Simulation summary

La₃BN₄ (Pna2₁) | r2SCAN | conventional cell volume (32 atoms): 503.0 Å³
full-Heusler FeCo₂Si | PBEsol | conventional cell volume: 172.6 Å³ | number of formula units Z: 4 | volume per atom: 10.79 Å³
PbCaTi2O6 (P4/mmm) | MACE-MPA-0 (machine-learned potential) | conventional cell volume: 121.3 Å³ | number of formula units Z: 1
ZrNi₂Al₅ (I4/mmm) | HSE06 | conventional cell volume (16 atoms): 231.4 Å³ | volume per atom: 14.46 Å³
Ag₂SiS₃ (P2₁/c) | SevenNet-0 (machine-learned potential) | conventional cell volume: 541.1 Å³ | number of atoms in the cell: 24
SrAgAuGe (Amm2) | r2SCAN | conventional cell volume: 375.7 Å³ | number of formula units Z: 4
CdMg₅SSe₅ (P3m1) | PET-MAD-S 1.6 (machine-learned potential) | conventional cell volume (12 atoms): 314.0 Å³ | volume per atom: 26.17 Å³
SmNi₉In₂ (P4/mbm) | PBE | conventional cell volume (24 atoms): 330.0 Å³ | volume per atom: 13.75 Å³
Cu5Au5Sn2 (P2) | SevenNet-l3i5 (machine-learned potential) | conventional cell volume (12 atoms): 198.0 Å³
PbIn2SnO6 (R-3) | r2SCAN | conventional cell volume (hexagonal axes, Z = 3): 475.8 Å³
NaCu₄Se₃S (P3m1) | PBEsol | conventional cell volume (Z = 1): 163.8 Å³
RbLiCl2 (P3121) | r2SCAN | conventional cell volume (12 atoms): 353.2 Å³
Hf₃GeO₈ (I4̄2m) | PET-OMAD-S (machine-learned potential) | conventional cell volume: 255.4 Å³ | number of formula units Z: 2
CoTeBr (P3m1) | r2SCAN+rVV10 | conventional cell volume: 70.50 Å³ | number of formula units Z: 1
Sc2AlInN4 (Imma) | PBEsol | conventional cell volume: 348.1 Å³ | number of atoms in the cell: 32
Pb₂Sc₂O₅ (C2/m) | MACE-MPA-0 (machine-learned potential) | conventional cell volume: 289.8 Å³ | number of atoms in the cell: 18
BaSrInSbO₆ (F4̄3m) | r2SCAN | conventional cell volume: 555.6 Å³ | number of formula units Z: 4 | volume per atom: 13.89 Å³
Sr₂AuSi (P2₁/m) | r2SCAN | conventional cell volume (8 atoms): 233.3 Å³
BaLiSn (P6₃/mmc) | LDA | conventional cell volume (6 atoms): 180.4 Å³ | volume per atom: 30.06 Å³
cobalt(III) oxide (I4₁/amd) | r2SCAN+U | conventional cell volume (80 atoms): 784.8 Å³
BaSn₂F₆ (Immm) | optB88-vdW | conventional cell volume: 323.9 Å³ | number of formula units Z: 2 | volume per atom: 18.00 Å³
BaSrSb₂O₄Cl₂ (Amm2) | r2SCAN+rVV10 | conventional cell volume: 391.1 Å³ | number of formula units Z: 2
KCa2Ta3O10 (P4/mmm) | r2SCAN | conventional cell volume: 228.2 Å³ | number of atoms in the cell: 16
Cs₂Sn₂Cl₃Br₃ (Amm2) | PET-MAD-S 1.6 (machine-learned potential) | conventional cell volume (20 atoms): 736.4 Å³ | volume per atom: 36.82 Å³